Calculated properties

Compound & Space group & Method & Valence-band spin splitting [meV] & Valence-band spin-splitting coefficient α [eV Å] & Spin splitting Δ$_{CB}$ [meV] & SOC-induced spin-splitting parameter α (conduction band) [eV Å] \\
\hline
V$_{2}$Zn$_{2}$O$_{7}$ & P$\bar{1}$ & r2SCAN + SOC & 0.00 & 0.00 & 0.00 & 0.00 \\